According to r2SCAN+rVV10, Ag2BaP2Sr in P-3m1 (at 300 K) has a lattice contribution to the thermal conductivity along a within one grain of size 100 nm of 3.2 W/m·K, a lattice thermal conductivity along the b axis within a single 100 nm grain of 3.2 W/m·K and a lattice thermal conductivity along the c axis within a single 100 nm grain of 2.1 W/m·K.
According to r2SCAN+rVV10, AcCl3 in P6_3/m (at 600 K) has a 50% quantile of the κ_L-weighted phonon frequency distribution for a 100 nm grain size of 44 1/cm and a 90% quantile of the κ_L-weighted phonon frequency distribution for a 100 nm grain size of 127 1/cm.
According to DFT-HSE06, CaCd2P2(10-10) surface in P-3m1 (terminated by half a plane of Ca, with CdP beneath, from the bulk band edges) has an E_vac − E_CBM of 1.85 eV.
According to DFT-r2SCAN, Ir2PdV2 in P4/mbm has an ε_2^inter(0.5 eV) of 75, an ε_2^inter(0.75 eV) of 70, an ε_2^inter(1 eV) of 39, an ε_2^inter(1.25 eV) of 32, an ε_2^inter(1.5 eV) of 31 and an ε_2^inter(2 eV) of 34.
At the DFT-PBEsol level, S3Sc2Y in P-3m1 shows a V/N of 18.2 A^3/atom.
According to r2SCAN+U+rVV10, Cl5KV in Imm2 has a n(K 3p) per atom summed over filled states of 6.0, a VBM-referenced center of mass of the occupied K 3p partial DOS of -12.13 eV, a n(V 3d) per atom summed over filled states of 3.4, a VBM-referenced center of mass of the occupied V 3d partial DOS of -2.74 eV, a n(Cl 3p) per atom summed over filled states of 5.4 and a VBM-referenced center of mass of the occupied Cl 3p partial DOS of -2.14 eV.
At the DFT-r2SCAN level, CaMgO4Ti in Pnma shows a self-trapping energy E_ST for electrons of 1.05 eV, an electron polaron level depth (E_CBM − ε_pol) of 2.30 eV and an energy level below the CBM of an electron self-trapped on Ti of 2.30 eV.
At the DFT-r2SCAN level, green phase BaCuDy2O5 (remark: 4f levels left out) shows an E_above_hull of 0.0 meV per atom, a crystal density of 8.21 g cm⁻³ and a total magnetic moment without the 4f contribution of 0.00 μB per formula unit.
At the DFT-r2SCAN level, FeGaGe2 in P-3m1 (remark: the magnetic order is undecided) shows a maximum atomic magnetic moment μ_max of 2.71 μB, a μ_0M_s of 0.35 T, a magnitude of the spin polarisation of the Fermi-level density of states of 38 % and an E(lowest non-FM order) − E(FM) of 0.0 meV per magnetic atom.
At the DFT-HSE06 level, pyrite-type MgTe2 shows an ε_∞ of 8.44, a refr. index of 2.91, a birefringence magnitude of 0.000, a below-gap reflectance of 0.238 and an electronic part of the polarisability (α_el) of 14.9 Å³ per formula unit.
At the r2SCAN+rVV10 level, C6H14N4 in C2/c shows a single-crystal elastic constant C44 of 4.7 GPa, a single-crystal elastic constant C55 of 4.5 GPa, a single-crystal elastic constant C66 of 5.4 GPa, a single-crystal elastic constant C15 of -2.4 GPa, a single-crystal elastic constant C25 of -1.5 GPa and a single-crystal elastic constant C35 of -1.3 GPa.
According to r2SCAN+rVV10, Bi2S6Sr5Te2 in P-3m1 (at 600 K) has a lattice thermal conductivity κ_L in the a direction of 1.7 W/m·K and a lattice contribution to the b-axis thermal conductivity of 1.7 W/m·K.
At the DFT-HSE06 level, AlIn4P2Sb3 in Imm2 (on the lattice of In4AlAs2Sb3) shows a computed E_gap of 0.42 eV.
According to r2SCAN+rVV10, the (001) surface of AgBSe2 in P-1 (ending in Se over Se and B, from the bulk band edges) has an E_vac − E_CBM of 4.33 eV.
At the r2SCAN+rVV10 level, hexagonal trititanium aluminide (10-10) covered by orthorhombic hafnium disilicide (001) shows an ideal work of separation of 3.76 J m⁻², a shortest nearest-neighbour distance across the interface of 2.50 angstrom and a CPD of 0.84 eV.
According to GLLB-SC, Cs2F6LiN in Fm-3m (at 6 GPa) has a computed E_gap of 4.88 eV.
At the DFT-r2SCAN level, La2Ni2Sn3 in Cmcm shows a ρλ along the worst axis of 52.5 ×10⁻¹⁶ Ω m².
At the DFT-r2SCAN level, Ge5PY8 in I-4 shows a R(450 nm) of 39 %, a R(550 nm) of 43 %, a R(633 nm) of 45 % and a R(650 nm) of 46 %.
At the MACE-MPA-0 (machine-learned potential) level, GeIn2Te in I-42d shows a V/N of 33.7 A^3/atom.
At the DFT-r2SCAN level, RhCu5Al6 in Cmmm shows a zz component of the Rh electric-field-gradient tensor in its principal axis system of -1.83 ×10²¹ V/m² and an asymmetry parameter of the electric field gradient at Rh of 0.29.
According to DFT-r2SCAN, BaCaF10Sc2 in I4/mmm has a bulk-to-shear modulus ratio of 2.49, a longitudinal speed of sound of 6.12 km s⁻¹, a shear wave velocity of 3.13 km s⁻¹, an average speed of sound of 3.51 km s⁻¹, a Θ_D of 452 K and a minimum lattice contribution to the thermal conductivity of 1.3 W/m·K.
At the HSE06 with spin–orbit coupling level, electrons in NaSH in P21/m shows a Seebeck coefficient at 600 K and a carrier concentration of 1e+18 cm⁻³ of -453 μV/K, a Seebeck coefficient at 600 K and a carrier concentration of 1e+19 cm⁻³ of -259 μV/K and a Seebeck coefficient at 600 K and a carrier concentration of 1e+20 cm⁻³ of -99 μV/K.
According to DFT-r2SCAN, Cu2In9Y3 in Immm has a n(Y 4d) per atom summed over filled states of 2.2, a normalized first moment of the occupied Y 4d projected density of states about E_F of -2.03 eV, a n(Cu 3d) per atom summed over filled states of 9.7, a normalized first moment of the occupied Cu 3d projected density of states about E_F of -3.30 eV, a n(In 5s) per atom summed over filled states of 1.1 and a normalized first moment of the occupied In 5s projected density of states about E_F of -6.18 eV.
According to DFT-HSE06, Ir2Pt(100) surface in I4/mmm (9.6 Å film) has a computed E_gap of 0.00 eV.
At the DFT-r2SCAN level, antiperovskite Ca3OPb(211) surface in Pm-3m shows a surface energy per unit area of 0.94 J m⁻².
At the PET-OMAD-S (machine-learned potential) level, SrCuSn in P63/mmc shows a lowest optical-branch frequency at the BZ center (negative for an imaginary mode) of 53.80 1/cm.
At the DFT-HSE06 level, Li2O4SnSr in I-42m shows a computed E_g^dir of 4.52 eV, a computed band gap including spin-orbit coupling of 4.50 eV and a computed minimum direct band gap with spin-orbit coupling of 4.50 eV.
At the DFT-PBEsol level, O2ScSn in R-3m shows an electrical resistivity of a square nanowire 8 nm wide at 300 K of 17.4 micro-ohm cm.
At the DFT-r2SCAN level, GeNb7 in Pm-3 shows a V/N of 17.7 A^3/atom.
At the DSH level, HfO8Si2Zr in P-42m shows a computed minimum direct energy gap of 5.158 eV and a median of the optical transition energies of 11.96 eV.
According to r2SCAN+U shifted to the HSE06 gap, Sr2Ti13O22 in C2 has a n(0) of 2.60, an ε_∞ of 6.75, a refractive index at 589 nm of 3.18, a long-wavelength birefringence of 0.107, a 589 nm birefringence of 0.568 and a direct absorption onset at α = 1 μm⁻¹ of 1.71 eV.
At the DFT-r2SCAN level, Ca2S4ScY in P2/m shows an ε_2^inter(0.5 eV) of 1.6, an ε_2^inter(0.75 eV) of 0.90, an ε_2^inter(1 eV) of 2.3, an ε_2^inter(1.25 eV) of 6.8, an ε_2^inter(1.5 eV) of 3.2 and an ε_2^inter(2 eV) of 1.8.